Calculations on C17H14CuN3S (No. 2) with r²SCAN+rVV10 shifted to the HSE06 gap yield a zero-frequency electronic refractive index of 1.94, an electronic contribution to the dielectric constant of 3.76, a n(589 nm) of 2.13, a Δn (long-wavelength limit) of 0.386, a birefringence at a wavelength of 589 nm of 0.565 and a direct-transition absorption onset at α = 1 × 10⁴ cm⁻¹ of 2.16 eV.
With r²SCAN+rVV10, we obtain for Ir4LiMgSn4 (No. 25) (ε_biax = +1.5% in the (001) plane) a DOS near EF (about ±0.2 eV) of 0.414 states/eV per atom.
Calculations on Ni2Sc2Si (No. 71) (ε_biax = -2.25% in the (001) plane, all other strains zero) with SevenNet-l3i5 (machine-learned potential) yield a softest optical mode frequency at q = 0 (negative if unstable) of 126.4 cm⁻¹.
Calculations on Li3PuSc2Te6 (No. 12) with r²SCAN+rVV10 yield a volume per atom of 27.1 Å³ per atom.
With r2SCAN, we obtain for MnCo2 (P-3m1) a computed Eg of 0.00 eV.
With r²SCAN with HSE06 band edges, we obtain for a Pb-on-Zr antisite defect in PZT 75/25 (No. 1) (Wyckoff position 1a (0.64, 0.69, 0.88)) a 300 K emission peak width (FWHM) for capture of a CBM electron by the -1 charge state of 0.66 eV.
With SG4, we obtain for W3TaSe8 (P-6m2) (remark: doubtful: it includes the strain energy of another functional's geometry) a ΔEf of -0.65 eV atom⁻¹.
With r2SCAN, we obtain for Ba2F12SrZn3 (No. 166) a r2SCAN band gap without spin-orbit coupling of 5.31 eV.
Calculations on P21/c Pt5Se4(001) on I-42d MgGeAs2(110) with r²SCAN+rVV10 (remark: this method failed a lab check: work of separation) yield a work of separation W_sep of 1.09 J m⁻².
With HSE06, we obtain for a Re substitutional on Ti in melt-quenched amorphous TiO2 (mean of the individual site values) (remark: this method failed its lab check; a learned potential made the glass; the carrier often lies away from the defect) a (0/-) charge transition level above the VBM of 3.62 eV and a (0/-) charge transition level below the CBM of 0.62 eV.
Calculations on NbFeSb (F-43m) with HSEsol yield a Nb spin moment of 0.00 Bohr magnetons and a Fe spin moment of 0.00 Bohr magnetons.
Calculations on MgN2Zr (No. 141) with r2SCAN yield a maximum phonon frequency of 731 cm⁻¹, a frequency of the highest longitudinal optical (LO) mode at the Γ point of 717 cm⁻¹, a mean vibrational frequency of 366 cm⁻¹, a Debye temperature from the mean lattice vibrational frequency of 702 K, a largest phonon band gap of 0 cm⁻¹ and an E_ZPE of 68.1 meV/atom.